Computed values

According to r2SCAN+rVV10, trigonal lanthanum oxide (0001) grown on cubic gallium arsenide (111)B has a work of separation W_sep of 0.995 J m-2, a shortest nearest-neighbor distance across the interface of 1.81 angstrom and an interface dipole of -1.01 eV.
According to r2SCAN+rVV10, I-4 InPS4(100) on Pm-3m SrMnO3(111) has a work of separation W_sep of 1.07 J m-2, a shortest nearest-neighbor distance across the interface of 2.15 angstrom and an interface dipole of 2.96 eV.
According to r2SCAN+rVV10, orthorhombic GeAsSe(001) grown on cubic strontium telluride (100) has a work of separation W_sep of 0.28 J m-2, a shortest nearest-neighbor distance across the interface of 3.40 angstrom and an interface dipole of 0.31 eV.
According to r2SCAN+rVV10, cubic thallium bromide (110) grown on monoclinic gallium oxide (100) has a work of separation W_sep of 0.514 J m-2, a shortest nearest-neighbor distance across the interface of 2.71 angstrom and an interface dipole of -0.507 eV.
According to r2SCAN+rVV10, tetragonal SrCu2O2(100) grown on hexagonal molybdenum disulfide (0001) has a work of separation W_sep of 0.676 J m-2, a shortest nearest-neighbor distance across the interface of 2.20 angstrom and an interface dipole of -0.660 eV.
At the r2SCAN+rVV10 level, cubic LaZn(111) grown on ε-Ni3N(0001) shows a work of separation W_sep of 3.44 J m-2, a shortest nearest-neighbor distance across the interface of 2.10 angstrom and a ΔΦ (LaZn relative to Ni3N) of -3.13 eV.
At the r2SCAN+rVV10 level, hexagonal tungsten carbide (10-10) grown on tetragonal InGaSb2(001) [zincblende (100)] (remark: this method failed a lab check: work of separation) shows a work of separation W_sep of 1.72 J m-2.
According to r2SCAN+rVV10, lanthanum phosphate (010) covered by tungsten(110) (remark: this method failed a lab check: a work of adhesion's change between two substrates) has a work of separation W_sep of 0.97 J m-2, an adhesion energy W_ad (capped at twice the metal's surface energy) of 0.97 J m-2 and a contact angle θ of 139 degrees.
At the r2SCAN+rVV10 level, hexagonal molybdenum diselenide (0001) grown on orthorhombic ruthenium diphosphide (010) shows a work of separation W_sep of 0.42 J m-2, a shortest nearest-neighbor distance across the interface of 3.17 angstrom and an interface dipole of -0.22 eV.
At the r2SCAN+rVV10 level, Cu3Au-type HfIr3(100) grown on orthorhombic tetraindium triselenide (100) (remark: this method failed a lab check: work of separation) shows a work of separation W_sep of 2.75 J m-2.
According to r2SCAN+rVV10, cubic lithium chloride (100) grown on cation-ordered rock-salt lithium orthoniobate (100) has a work of separation W_sep of 0.386 J m-2, a shortest nearest-neighbor distance across the interface of 2.02 angstrom and an interface dipole of 0.471 eV.
According to r2SCAN+rVV10, hexagonal molybdenum diselenide (0001) grown on trigonal BaMg2Sb2(0001) has a work of separation W_sep of 0.402 J m-2, a shortest nearest-neighbor distance across the interface of 2.93 angstrom and an interface dipole of 0.0911 eV.
According to r2SCAN+rVV10, α-Al(100) grown on wurtzite-derived Mg2PN3(100) (remark: this method failed a lab check: work of separation) has a work of separation W_sep of 1.26 J m-2.
According to r2SCAN+rVV10, Fd-3m LaRu2(111) on I41/amd SrCu2O2(100) (remark: this method failed a lab check: work of separation) has a work of separation W_sep of 2.22 J m-2.
According to r2SCAN+rVV10, ε-GaSe(0001) grown on titanium dioxide (101) [I41/amd] has a work of separation W_sep of 0.25 J m-2, a shortest nearest-neighbor distance across the interface of 3.03 angstrom and an interface dipole of -0.09 eV.
According to r2SCAN+rVV10, Fd-3m PrPt2(111) on P63/mmc Nd(0001) has a work of separation W_sep of 2.71 J m-2, a shortest nearest-neighbor distance across the interface of 2.74 angstrom and a ΔΦ (PrPt2 relative to Nd) of 0.383 eV.
At the r2SCAN+rVV10 level, titanium disilicide (111) [Fddd] grown on fcc copper(110), coincidence cell 4 shows a work of separation W_sep of 2.80 J m-2, a shortest nearest-neighbor distance across the interface of 2.22 angstrom and a ΔΦ (TiSi2 relative to Cu) of 0.0390 eV.
At the r2SCAN+rVV10 level, hexagonal aluminum nitride (11-20) grown on tetragonal CsAuCl3(001) shows a work of separation W_sep of 0.293 J m-2, a shortest nearest-neighbor distance across the interface of 2.39 angstrom and an interface dipole of 1.49 eV.
According to r2SCAN+rVV10, B2 HoHg(111) grown on fcc copper(111), coincidence cell 4 has a work of separation W_sep of 2.41 J m-2, a shortest nearest-neighbor distance across the interface of 2.55 angstrom and a ΔΦ (HoHg relative to Cu) of -1.08 eV.
At the r2SCAN+rVV10 level, orthorhombic zinc germanium nitride (010) grown on cubic perovskite strontium manganite (100) shows a work of separation W_sep of 3.09 J m-2, a shortest nearest-neighbor distance across the interface of 1.87 angstrom and an interface dipole of -0.74 eV.
At the r2SCAN+rVV10 level, t-HfO2(001) grown on cubic strontium titanate (100) shows a work of separation W_sep of 1.50 J m-2, a shortest nearest-neighbor distance across the interface of 1.94 angstrom and an interface dipole of 0.951 eV.
According to r2SCAN+rVV10, rhombohedral CaSnF6(01-12) grown on cubic indium antimonide (110) has a work of separation W_sep of 0.27 J m-2, a shortest nearest-neighbor distance across the interface of 2.25 angstrom and an interface dipole of 0.14 eV.
According to r2SCAN+rVV10, Cmmm BiTi8O7(010) on P63mc PbI2(0001) [4H polytype] (remark: this method failed a lab check: work of separation) has a work of separation W_sep of 0.347 J m-2.
According to r2SCAN+rVV10, monoclinic niobium pentoxide (100) grown on C54 RuAl2(001) has a work of separation W_sep of 1.37 J m-2, a shortest nearest-neighbor distance across the interface of 1.86 angstrom and an interface dipole of 0.67 eV.
At the r2SCAN+rVV10 level, orthorhombic HfGeTe4(010) grown on rhombohedral Ba3As2O8(01-12) shows a work of separation W_sep of 0.30 J m-2, a shortest nearest-neighbor distance across the interface of 2.32 angstrom and an interface dipole of 0.57 eV.
At the r2SCAN+rVV10 level, cubic gallium arsenide (100) grown on monoclinic zinc diarsenide (100) shows a work of separation W_sep of 1.15 J m-2, a shortest nearest-neighbor distance across the interface of 2.41 angstrom and an interface dipole of 1.07 eV.
At the r2SCAN+rVV10 level, tetragonal InGaAs2(112) [zincblende (110)] grown on tetragonal bismuth oxyselenide (103) shows a work of separation W_sep of 0.860 J m-2, a shortest nearest-neighbor distance across the interface of 1.90 angstrom and an interface dipole of 0.334 eV.
At the r2SCAN+rVV10 level, tetragonal yttrium disilicide (001) grown on cubic strontium titanate (100) (remark: this method failed a lab check: work of separation) shows a work of separation W_sep of 1.61 J m-2.
According to r2SCAN+rVV10, R-3m RbNdO2(10-14) on F-43m GaP(110) has a work of separation W_sep of 0.651 J m-2, a shortest nearest-neighbor distance across the interface of 1.85 angstrom and an interface dipole of -2.27 eV.
According to r2SCAN+rVV10, hexagonal boron nitride (0001) grown on hexagonal molybdenum disulfide (0001) has a work of separation W_sep of 0.371 J m-2, a shortest nearest-neighbor distance across the interface of 3.22 angstrom and an interface dipole of -0.210 eV.
According to r2SCAN+rVV10, magnesium oxide (001) covered by ruthenium aluminide (110) (remark: this method failed a lab check: a work of adhesion's change between two substrates) has a work of separation W_sep of 0.90 J m-2, an adhesion energy W_ad (capped at twice the metal's surface energy) of 0.90 J m-2 and a contact angle θ of 132 degrees.
At the r2SCAN+rVV10 level, cubic iron(111) grown on trigonal titanium diselenide (0001) shows a work of separation W_sep of 1.76 J m-2, a shortest nearest-neighbor distance across the interface of 2.27 angstrom and a ΔΦ (Fe relative to TiSe2) of -1.67 eV.